{"formula": "Cr5VO10", "sg": "P1", "xc": "r2SCAN+U", "volume of the conventional unit cell [Å³]": 159.4, "number of atoms in the cell": 16}
{"formula": "Rb2CuRhBr6", "sg": "I4", "xc": "r2SCAN+rVV10", "volume of the conventional unit cell [Å³]": 543.2, "number of atoms in the cell": 20}
{"formula": "HfTa2Nb2C5", "sg": "Imm2", "xc": "PBE", "volume of the conventional unit cell [Å³]": 229.3, "number of formula units Z": 2}
{"formula": "Ta15CrC16", "sg": "Im-3m", "xc": "r²SCAN", "volume of the conventional unit cell (Z = 2) [Å³]": 705.3, "volume per atom [Å³]": 11.02}
{"formula": "TiSiN2O", "sg": "Cm", "xc": "PBEsol", "volume of the conventional unit cell (20 atoms) [Å³]": 261.6}
{"formula": "Li2H2OS", "sg": "Pm", "xc": "SevenNet-l3i5+D3(BJ) (machine-learned potential)", "volume of the conventional unit cell (Z = 1) [Å³]": 62.90}
{"formula": "InGa4P5", "sg": "Imm2", "xc": "r2SCAN+D3(BJ)-ATM", "volume of the conventional unit cell [Å³]": 420.8, "number of formula units Z": 2}
{"formula": "Li2AlGaSSe3", "sg": "P1", "xc": "PBEsol", "volume of the conventional unit cell [Å³]": 176.8, "number of formula units Z": 1, "volume per atom [Å³]": 22.09}
{"formula": "VNO2F6", "sg": "C2/m", "xc": "SevenNet-l3i5+D3(BJ) (machine-learned potential)", "remark": "doubtful: it relaxed to a cell whose proportions differ from the given one's by over 8%", "volume of the conventional unit cell [Å³]": 280.1, "number of formula units Z": 2, "volume per atom [Å³]": 14.00}
{"formula": "V2Mo3Cr4", "sg": "P-3m1", "xc": "r2SCAN+rVV10", "volume of the conventional unit cell [Å³]": 117.9, "number of formula units Z": 1, "volume per atom [Å³]": 13.10}
{"formula": "CdInAsS", "sg": "R3m", "xc": "r²SCAN", "volume of the conventional unit cell (hexagonal axes, 12 atoms) [Å³]": 324.8}
{"formula": "pyrochlore samarium zirconate", "xc": "r²SCAN", "volume of the conventional unit cell (88 atoms) [Å³]": 1198}